DD-RSH-CAM gives a Li substitutional on Zn (Li_Zn) in Sr-hardystonite (distrontium zinc disilicate) (remark: further charges may be stable) a (−1/0) thermodynamic transition level above the valence band edge of 2.43 eV and a (−1/0) thermodynamic transition level below the conduction band edge of 5.75 eV.
r2SCAN with HSE06 band edges gives La on Y's site in cubic Y2O3 in Ia-3 (site 8a at 0 0 0) a (−1/0) thermodynamic transition level above the valence band edge of 5.29 eV and a (−1/0) thermodynamic transition level below the conduction band edge of 0.36 eV.
r2SCAN with HSE06 band edges gives an Ag monovacancy (V_Ag) in Ag2CdO4 in No. 88 a (+2/+3) thermodynamic transition level above the valence band edge of 0.50 eV, a (+2/+3) thermodynamic transition level below the conduction band edge of 1.65 eV, a (+1/+2) thermodynamic transition level above the valence band edge of 1.39 eV, a (+1/+2) thermodynamic transition level below the conduction band edge of 0.76 eV, a (0/+1) thermodynamic transition level above the valence band edge of 1.51 eV and a (0/+1) thermodynamic transition level below the conduction band edge of 0.64 eV.
r2SCAN+rVV10 with HSE06 band edges predicts that a Hf monovacancy (V_Hf) in ordered Hf0.75Zr0.25S2 in No. 166 has a (0/+2) thermodynamic transition level above the valence band edge of 0.49 eV, a (0/+2) thermodynamic transition level below the conduction band edge of 1.21 eV, a (−2/0) thermodynamic transition level above the valence band edge of 1.03 eV, a (−2/0) thermodynamic transition level below the conduction band edge of 0.67 eV, a (−4/−2) thermodynamic transition level above the valence band edge of 1.34 eV and a (−4/−2) thermodynamic transition level below the conduction band edge of 0.36 eV.
r2SCAN with HSE06 band edges predicts that Mg on Ga's site in In3GaO6 in Ia-3 (remark: further charges may be stable) has a (−1/0) thermodynamic transition level above the valence band edge of 0.80 eV and a (−1/0) thermodynamic transition level below the conduction band edge of 1.94 eV.
r2SCAN+rVV10 with HSE06 band edges predicts that an In substitutional on Cd (In_Cd) in Ag2CdSnSe2S2 in No. 42 has a (0/+1) thermodynamic transition level above the valence band edge of 0.89 eV and a (0/+1) thermodynamic transition level below the conduction band edge of 0.02 eV.
r2SCAN with HSE06 band edges predicts that a Be substitutional on B (Be_B) in Sr3B2S6 in No. 15 has a (−1/0) thermodynamic transition level above the valence band edge of 0.90 eV and a (−1/0) thermodynamic transition level below the conduction band edge of 2.40 eV.
r2SCAN with HSE06 band edges predicts that an Al substitutional on Zn (Al_Zn) in zinc monoxide in No. 186 (site 2b at 1/3 2/3 0.17) (remark: further charges may be stable) has a (0/+1) thermodynamic transition level above the valence band edge of 2.41 eV and a (0/+1) thermodynamic transition level below the conduction band edge of 0.03 eV. As measured, ZnO (wurtzite, P63mc) has a defect level below the conduction band of 53 meV (for Al, donor, Zn site).